Simulation summary

monoclinic PtSn₂Se₄S₂ (C2/m) by rev-vdW-DF2 -> volume of the conventional unit cell 425.5 Å³, number of formula units Z 2